Crystal  Space group  Case  Functional  Average outward displacement of the defect's nearest neighbors [Å]  Maximum host-atom displacement [Å]
Sr2AuCu3Sn4  No. 115  neutral vacant Sn site (Va_Sn) (site 1 of 3), simulation box of 30 atoms  DFT (r2SCAN)  0.053  0.116
NaMgSO4F  C2/c  neutral O vacancy (site 1 of 2), 32-atom cell  DFT (r2SCAN)  -0.020  0.263
CrRh8  No. 139  neutral Cr-on-Rh antisite defect (Cr_Rh) (next to 2 Cr and 10 Rh), simulation box of 27 atoms  DFT (r2SCAN)  -0.015  0.053
Ti5Ru4Zn  P4/mmm  neutral Ru vacancy (site 2 of 2), 40-atom cell  DFT (r2SCAN)  -0.057  0.075